Computed values

Pb<sub>5</sub>Si<sub>8</sub>C [R3m, rhombohedral]
functional: DFT-LDA
cell volume per atom: 21.2 Å³ per atom

FeCo<sub>3</sub>Sn<sub>8</sub> [P422, tetragonal]
functional: BEEF-vdW
cell volume per atom: 18.8 Å³ per atom